{"compound": "tetragonal Nb3Ni2 intermetallic", "space_group": "I4/mmm", "method": "r2SCAN", "Nb 4d partial density of states at the Fermi level per eV per Nb atom": 0.86, "Ni 3d partial density of states at the Fermi level per eV per Ni atom": 0.52}
{"compound": "trigonal SnCd2S2Te", "space_group": "P3m1", "method": "HLE17", "theoretical E_g [eV]": 0.3}